First-principles data

* SnWS4 (P3m1): rev-vdW-DF2 volume of the conventional unit cell 123.1 Å³, number of formula units Z 1, volume per atom 20.52 Å³
* NaAuO2 (Cmcm): PET-OMat-S (machine-learned potential) (remark: doubtful: it relaxed to a cell whose proportions differ from the given one's by over 8%) volume of the conventional unit cell (16 atoms) 256.5 Å³
* monoclinic KCdClBr2 (#11): DFT (PBEsol) volume of the conventional unit cell 301.6 Å³, number of formula units Z 2
* EuSi2 (I41/amd): r2SCAN meta-GGA volume of the conventional unit cell 248.5 Å³, number of formula units Z 4
* orthorhombic Th3ReC4 (#47): r2SCAN+rVV10 volume of the conventional unit cell 134.9 Å³, number of formula units Z 1, volume per atom 16.86 Å³
* Cs2PbSnI5Cl (Pmmm): DFT (PBE) volume of the conventional unit cell (Z = 1) 493.0 Å³, volume per atom 49.30 Å³
* Ta2Co2NiGe (Cmcm): r2SCAN meta-GGA volume of the conventional unit cell (24 atoms) 312.5 Å³, volume per atom 13.02 Å³
* rhombohedral CsNa2CeCl6 (#146): PBE0 volume of the conventional unit cell (hexagonal axes, Z = 3) 946.6 Å³
* orthorhombic WMoN2 (#51): DFT-LDA (remark: doubtful: the cells may differ in a second way, such as a distortion that only some of them made, so their differences needn't come from the stated change) volume of the conventional unit cell (8 atoms) 78.06 Å³
* rhombohedral Ba2Mg3Ge (#166): r2SCAN meta-GGA volume of the conventional unit cell (hexagonal axes, 18 atoms) 541.2 Å³
* trigonal B3NPAs (#156): PET-OMAD-S (machine-learned potential) volume of the conventional unit cell (6 atoms) 62.12 Å³
* monoclinic NaPb2BiBr8 (#10): r2SCAN+rVV10 volume of the conventional unit cell (12 atoms) 412.7 Å³, volume per atom 34.39 Å³
* S (P3121): SevenNet-0 (machine-learned potential) (remark: doubtful: it relaxed to a cell whose proportions differ from the given one's by over 8%) volume of the conventional unit cell 94.07 Å³, number of atoms in the cell 3
* cubic V6IrGe (#200): HISS volume of the conventional unit cell 104.3 Å³, number of atoms in the cell 8
* tetragonal TiHfGa6 (#123): HSE06 hybrid DFT volume of the conventional unit cell 130.5 Å³, number of atoms in the cell 8
* orthorhombic WRuN2 (#25): DFT-LDA volume of the conventional unit cell 40.77 Å³, number of atoms in the cell 4
* rhombohedral Co3AsO6 (#146): r2SCAN+U volume of the conventional unit cell (hexagonal axes, Z = 3) 288.6 Å³, volume per atom 9.620 Å³
* VRuCoAl (P4mm): DFT (PBEsol) volume of the conventional unit cell 49.42 Å³, number of atoms in the cell 4
* hexagonal Cu5Si (#189): mBEEF volume of the conventional unit cell 68.53 Å³, number of atoms in the cell 6
* orthorhombic NaO2Cl (#63): vdW-DF2 volume of the conventional unit cell 255.9 Å³, number of atoms in the cell 16
* monoclinic MgB2O4 (#15): r2SCAN meta-GGA volume of the conventional unit cell (Z = 4) 271.9 Å³, volume per atom 9.710 Å³
* orthorhombic Ag2CdSiSe4 (#42): MACE-MPA-0 (machine-learned potential) volume of the conventional unit cell 854.8 Å³, number of formula units Z 4
* InGaI2 (Amm2): r2SCAN+rVV10 volume of the conventional unit cell 269.4 Å³, number of formula units Z 2
* C36 Laves phase MgNi2: r2SCAN+rVV10 volume of the conventional unit cell 304.1 Å³, number of formula units Z 8, volume per atom 12.67 Å³
* PtBr2Cl6 (C2/c): r2SCAN+rVV10 volume of the conventional unit cell (Z = 4) 951.8 Å³
* tetragonal Ru2AlGe (#123): DFT (PBE) volume of the conventional unit cell (Z = 1) 54.45 Å³
* rhombohedral ZnLa2PbO6 (#148): DFT (PBEsol) volume of the conventional unit cell (hexagonal axes, 30 atoms) 407.9 Å³, volume per atom 13.60 Å³
* monoclinic Cs3BiO (#8): r2SCAN+rVV10 volume of the conventional unit cell 1193 Å³, number of formula units Z 6, volume per atom 39.77 Å³
* Cs2Au (P-3m1): r2SCAN+rVV10 volume of the conventional unit cell 194.8 Å³, number of atoms in the cell 3
* trigonal KCdSbCl6 (#149): PBEsol+D3(BJ) volume of the conventional unit cell (Z = 1) 253.4 Å³
* Na7Ag5Sb4O16 (P2): DFT (PBEsol) volume of the conventional unit cell (32 atoms) 420.3 Å³, volume per atom 13.13 Å³
* rhombohedral Li2BiNbO6 (#148): DFT (PBEsol) volume of the conventional unit cell (hexagonal axes) 336.1 Å³, number of atoms in the cell 30